Calculations on Y3CoAl3Si2 in P-62m with DFT (PBEsol) yield a lowest optical phonon at the zone centre (negative if imaginary) of 139.7 cm⁻¹, a resistivity from phonons at 300 K (in the basal plane) of 35.20 μΩ cm, a resistivity from phonons at 300 K (along c) of 28.55 μΩ cm, an electron-phonon coupling constant λ of 0.206 and an electrons' mean free path at 300 K of 9.794 nm.

Calculations on YbZn2As2 in P-3m1 with DFT (r2SCAN) yield a bulk over shear modulus of 1.75, a longitudinal sound speed of 4.04 km/s, a transverse sound speed of 2.30 km/s, a mean sound speed of 2.55 km/s, a Debye temperature of 278 K and a minimum lattice thermal conductivity of 0.64 W/(m K).

With hybrid DFT (HSE06), we obtain for the KNaTeO3·3H2O (10-10) surface in P31c (terminated by a half layer of Te2O2, with H beneath, from the bulk band edges) a surface ionization energy of 6.6 eV.

Calculations on zinc-blende BAs with DFT (r2SCAN) yield an energy of formation of -0.1 eV per atom.

Calculations on calcite-type NiCO3 with DFT (r2SCAN) yield a lattice constant c of 14.645 Å. In the lab, NiCO3 (R-3c) shows a = 4.598, c = 14.723 Å (calcite type, 299 K, X-ray diffraction).

With DFT (r2SCAN), we obtain for Hf5MnSb2 in C2/c a density of states within about 0.4 eV of the Fermi level of 0.737 states/eV per atom, a spin polarisation near the Fermi level of 20.69 % and a largest spin moment on one atom of 2.624 μB.

Calculations on NdCuSi in P4/nmm with DFT (PBEsol) yield an energy of formation of -0.6 eV per atom.

Calculations on Mg on Hf's site next to interstitial H in HfO2 in Pca21 with PBE0 yield a transition level above valence band (-1/-3) of 4.91 eV.

Calculations on C16H13FN2O6 in P21 with r2SCAN+rVV10 yield an electrons per atom (filled shells, C 2p) of 2.5, a band centre from the valence band top (filled shells, C 2p) of -4.84 eV, an electrons per atom (filled shells, H 1s) of 0.7, a band centre from the valence band top (filled shells, H 1s) of -5.44 eV, an electrons per atom (filled shells, O 2p) of 4.5 and a band centre from the valence band top (filled shells, O 2p) of -3.29 eV.

Calculations on rutile TiO2 in P42/mnm with DFT (PBEsol) (remark: without LO-TO splitting) yield a top optical phonon of 794 cm⁻¹. Experimentally, TiO2 (P42/mnm) has a highest zone-centre phonon of 826 cm⁻¹ (rutile, Raman-active B2g mode).

Calculations on GaCrSe3 in Cmc21 with r2SCAN+rVV10 shifted to the HSE06 gap yield a calculated onset above band gap of 0.29 eV, an onset of direct absorption at 10 per μm of 2.24 eV, a direct absorption at 589 nm of 5.3 per μm and an efficiency of an ideal solar cell 0.5 μm thick by direct absorption of 21.5 %.

Calculations on Sr vacancy diffusion in Sr2Ga3Si in Fmmm (path: the easiest that leads in all three directions) with r2SCAN on a learned potential's paths yield a migration barrier in all three directions of 4.05 eV.

Calculations on CuScSb2S5 in Cmc21 with r2SCAN+rVV10 shifted to the HSE06 gap yield a refractive index at long wavelengths of 3.01, an electronic permittivity of 9.04, a refractive index at 589 nm of 3.44, a birefringence at long wavelengths of 0.201, a birefringence at 589 nm of 0.270 and an onset of direct absorption at 1 per μm of 1.85 eV.

With DFT (r2SCAN), we obtain for NiBi2 deposited on β-Ga2O3(100) an interface energy of 0.82 J/m².

With DFT (r2SCAN), we obtain for Ba3LaTa3O12 in R3m (remark: signs depend on the cell's orientation) a second-harmonic coefficient (d22) of -2.39 pm/V, a second-harmonic coefficient (d33) of 0.50 pm/V and a second-harmonic coefficient (d31) of -0.19 pm/V.

With hybrid DFT (HSE06), we obtain for Rb2O8IBr in I-4m2 a calculated band gap of 4.7 eV.

Calculations on interstitial Mg in Tb4Pb2C in I4/mmm with DFT (r2SCAN) (remark: 4f moments left out) yield a binding energy of one added Mg atom of -0.74 eV, a voltage for one added Mg atom of -0.37 V, a volume that one added Mg atom takes up of 14.5 Å³ and a change of the cell's net moment with one Mg atom added of 0.00 μB.

Calculations on NbNiGe in I4/mmm with MACE-MPA-0 (machine-learned potential) yield a lowest optical phonon at the zone centre (negative if imaginary) of 97.79 cm⁻¹.

Calculations on Ga2Al4P3As3 in P3m1 with DFT (r2SCAN) yield an energy of formation of -0.6 eV per atom.

Calculations on Ga3AsSe3 in Cm with r2SCAN+rVV10 and r2SCAN yield an elastic constant (C11) of 98.0 GPa, an elastic constant (C12) of 13.2 GPa, an elastic constant (C13) of 22.0 GPa, an elastic constant (C22) of 110 GPa, an elastic constant (C23) of 28.5 GPa and an elastic constant (C33) of 88.1 GPa.

Calculations on N incorporated on the O sublattice in Cu2ScInO4 in P-3m1 (Wyckoff 2d, x = 1/3, y = 2/3, z = 0.41) with r2SCAN with HSE06 band edges (remark: further charges may be stable) yield a zero phonon line (electron capture at charge 0) of 1.49 eV, a relaxation energy (electron capture at charge 0) of 0.37 eV, a mean phonon energy (electron capture at charge 0) of 66 meV, a lower bound on the Huang Rhys factor (electron capture at charge 0) of 5.5, a classical barrier to nonradiative capture (electron capture at charge 0) of 0.85 eV and an emission peak if radiative (electron capture at charge 0) of 1.12 eV.

Calculations on Ba2AuSb in P4/mmm with r2SCAN+rVV10 yield a nearest neighbours (Ba–Au) of 3.55 Å and a nearest neighbours (Ba–Sb) of 3.55 Å.

Calculations on MgMnNi4Au2N2 in I4/mmm with DFT (PBEsol) (remark: not the ground state) yield a lowest optical phonon at the zone centre (negative if imaginary) of 60.09 cm⁻¹.

With r2SCAN+rVV10, we obtain for GaSiSb in Pm a calculated band gap of 0.0 eV.